TaIrCo4 (F-43m), (001) plane strained biaxially by +1.5%, remaining dimensions unchanged / r2SCAN (remark: doubtful) / orbital moment of the most magnetic element: 0.070 μB / elastic strain energy: 9.124 meV atom⁻¹ / avg. in-plane stress (+ = tension): 7.864 GPa